Calculated properties

- HfTiC2 (space group R-3m): r2SCAN+rVV10 unit cell volume (hexagonal axes) 135.2 Å³, number of formula units Z 3
- Ba2ZrTiO6 (space group Fm-3m): MACE-MPA-0 (machine-learned potential) unit cell volume 568.6 Å³, number of atoms in the cell 40
- GaIn2ScN4 (space group C2/m): DFT-PBEsol unit cell volume 183.4 Å³, number of formula units Z 2
- Ti2BiLiO6 (space group P4/mmm): PET-OMAD-S (machine-learned potential) unit cell volume (Z = 1) 113.8 Å³, volume per atom 11.38 Å³